## NiPd$_2$Si$_4$ (C2/m)
r2SCAN meta-GGA results
unit cell volume (Z = 2): 207.1 Å³
volume per atom: 14.79 Å³

## Mg$_2$SO (Cmmm)
SCAN+rVV10 results
volume of the unit cell (16 atoms): 273.1 Å³

## BiLiCd (P4/nmm)
RPBE+D3 results
volume of the conventional unit cell: 145.8 Å³
number of formula units Z: 2

## ZrCuLa$_3$S$_7$ (P6$_3$)
HSE06 hybrid DFT results
conventional cell volume (Z = 2): 575.3 Å³
volume per atom: 23.97 Å³

## NbHf$_2$Mg$_2$ (I4/mmm)
DFT (PBEsol) results
unit cell volume: 208.5 Å³
number of atoms in the cell: 10

## TlCsF$_2$ (P2$_1$/m)
r2SCAN+rVV10 results
volume of the unit cell: 188.2 Å³
number of formula units Z: 2

## Zn$_2$MgF$_6$ (P$\bar{3}$1m)
r2SCAN+D4 results
volume of the unit cell (9 atoms): 99.03 Å³

## ScLuLi$_4$K$_2$Sb$_4$ (C2/m)
HSE06 hybrid DFT results
unit cell volume: 634.0 Å³
number of formula units Z: 2

## Sn$_8$Rh$_3$Co (P422)
r2SCAN meta-GGA results
cell volume V: 231.6 Å³
number of atoms in the cell: 12

## AuSc$_2$Ge$_3$ (P3m1)
r2SCAN meta-GGA results
unit cell volume (Z = 1): 110.2 Å³

## LiTlO (Pmmn)
r2SCAN+rVV10 results
unit cell volume (6 atoms): 97.62 Å³
volume per atom: 16.27 Å³

## Nb$_2$Ti$_2$BaO$_6$ (P4/mmm)
r2SCAN+U results
cell volume V: 138.4 Å³
number of atoms in the cell: 11